Computed values

h-BN [P63/mmc], Al on B's site next to a vacancy of B; r2SCAN (remark: Al_B–v_B(0) has rearranged away from the named sites; v_B can rearrange into a lower defect); binding energy for Al_B[0] + v_B[0] -> (Al_B-v_B)[0] (positive means attraction): 2.30 eV
SrTiSiO5 [C2/c, no. 15], positive charge carriers (holes); r2SCAN with spin–orbit coupling; 600 K Seebeck coefficient when doped to 1e+18 carriers per cubic centimeter: 800 μV K⁻¹; 600 K Seebeck coefficient when doped to 1e+19 carriers per cubic centimeter: 602 μV K⁻¹; 600 K Seebeck coefficient when doped to 1e+20 carriers per cubic centimeter: 404 μV K⁻¹; 600 K Seebeck coefficient when doped to 1e+21 carriers per cubic centimeter: 215 μV K⁻¹